Computed values

Task: estimate the optB86b-vdW result for Ag2Au3Zn [P4/mmm].
Answer: volume of the unit cell (6 atoms) 100.6 Å³

Q: What does GGA-PBE give for La2Ga2P2SbAs [Pmm2]?
A: The volume of the unit cell is 247.9 Å³, the number of formula units Z is 1 and the volume per atom is 30.98 Å³.

Q: What does r2SCAN+U give for AlCrO3 [C2/c]?
A: The conventional cell volume is 433.6 Å³ and the number of atoms in the cell is 40.

Q: What does r2SCAN+U give for NaZnVCl6 [P-31c]?
A: The cell volume (18 atoms) is 414.0 Å³.